First-principles data

Formula  Space group  Theory  Visible light transmittance of a 10 nm film [%]  Width of the hyperbolic region [eV]  Mean ε2 over 800–2500 nm (interband only, no Drude term)
S2Ta  P63/mmc, hexagonal  r2SCAN+rVV10  63  0.45  1.2
Al4Ru5Sc  P4/mmm, tetragonal  r2SCAN  52  0.00  18
Sr2Ir2GaSi  P4mm  r2SCAN  37  0.00  15
AlBaPdZn  R3m, rhombohedral  r2SCAN  51  0.00  22